DFT results

* Ag2CdGeTeSe3 (space group Cm): r2SCAN+rVV10 compression modulus 47 GPa
* Rb6Si10O23 (space group Amm2): DFT-r2SCAN compression modulus 40 GPa
* Sc2NiSb2 (space group P-4m2): DFT-r2SCAN compression modulus 88 GPa
* silver chromium oxide AgCr3O8 (space group C2/m): r2SCAN+U compression modulus 53 GPa
* BaB4S7 (space group Pmn21): DFT-r2SCAN compression modulus 70 GPa
* gold tin antimonide Au4SnSb3 (space group Imm2): DFT-r2SCAN compression modulus 91 GPa
* CsCl-type GdCd (space group Pm-3m): DFT-r2SCAN compression modulus 57 GPa
* barium bismuth selenide Ba2Bi2Se7 (space group Imma): MACE-MPA-0 (machine-learned potential) compression modulus 40 GPa
* bismuth indium tantalum oxide BiInTa2O8 (space group P-1): DFT-r2SCAN compression modulus 147 GPa
* Si17C18 (space group Cm): DFT-r2SCAN compression modulus 230 GPa
* TiCo5 (space group P-62m): PET-OMat-S (machine-learned potential) compression modulus 167 GPa
* Ca3Al2Si3O12 (space group Ia-3d): DFT-r2SCAN compression modulus 171 GPa [observed: bulk modulus = 169 GPa (garnet, adiabatic)]
* cobalt titanium selenide CoTi2Se4 (space group C2/m): DFT-PBEsol compression modulus 82 GPa
* BaPbGe2O6 (space group Fm-3m): MACE-MPA-0 (machine-learned potential) compression modulus 159 GPa
* Ga6Se7 (space group P21/m): DFT-r2SCAN compression modulus 24 GPa
* Mn2NbV3(PO4)6 (space group P1): r2SCAN+U compression modulus 136 GPa